Simulation summary

Au12ZnCu3 in Im-3m by SG4 => unit-cell volume (32 atoms) 504.4 Å³
MoS3TaTe in P3m1 by HSE06+D3(BJ) => volume of the unit cell (Z = 1) 112.9 Å³
KNaNbO5Sm in P4/nmm by r2SCAN meta-GGA => volume of the unit cell 265.9 Å³, number of atoms in the cell 18
H4Si6CO12 in R-3m by r2SCAN+rVV10 => unit cell volume (hexagonal axes) 2369 Å³, number of formula units Z 6
B2GeSe4 in I422 by r2SCAN meta-GGA => unit cell volume (14 atoms) 278.6 Å³
half-Heusler PtSnTi in F-43m by rSCAN => cell volume V (Z = 4) 236.7 Å³, volume per atom 19.72 Å³
WTe2 (tungsten(IV) telluride) in R3m by DFT-LDA => conventional cell volume (hexagonal axes, Z = 3) 220.4 Å³, volume per atom 24.48 Å³
CdGaSbTe in R3m by PET-OMAD-S (machine-learned potential) => unit cell volume (hexagonal axes) 374.9 Å³, number of formula units Z 3